- Zr2SiAsTe2 (P-4m2): r²SCAN+D3(BJ) cell volume V (Z = 1) 138.4 Å³
- Sc4InN5 (I4/mmm): PET-OMAD-S (machine-learned potential) unit cell volume 228.9 Å³, number of formula units Z 2
- La2Sc3Si4 (P2_1/c): DFT-r2SCAN conventional cell volume (18 atoms) 399.4 Å³
- Ce2CoO4 (I4/mmm): DFT-PBE unit cell volume (Z = 2) 178.7 Å³
- potassium tantalum oxide (KTaO3) (Cmmm): BEEF-vdW unit-cell volume 278.1 Å³, number of formula units Z 4
- Hf2MoNbO8 (Amm2): DFT-PBEsol unit-cell volume 249.1 Å³, number of formula units Z 2
- Pd2AgSe (Cmcm): DFT-r2SCAN unit cell volume 275.7 Å³, number of atoms in the cell 16, volume per atom 17.23 Å³
- Ti3Co (C2/m): DFT-PBEsol cell volume V (8 atoms) 114.3 Å³